Simulation summary

r2SCAN+rVV10 predicts that monoclinic La$_{2}$SiO$_{5}$(100) on an orthorhombic GeSe(100) substrate has an interface separation energy of 0.68 J m⁻², a minimum interfacial distance of 1.91 Å and an interface dipole (ID) of -1.69 eV.
PBEsol gives trigonal ordered Cd$_{0.5}$Zn$_{0.5}$S (No. 156) (+1% biaxial strain in the (0001) plane) a conduction-band effective mass of 0.14 m₀.